Simulation summary

crystal & symmetry & method & magnetic moment per formula unit [μB] \\
\hline
orthorhombic Sr$_4$Mn$_3$O$_{10}$ & Cmce, No. 64 & r2SCAN+U & 0.00 \\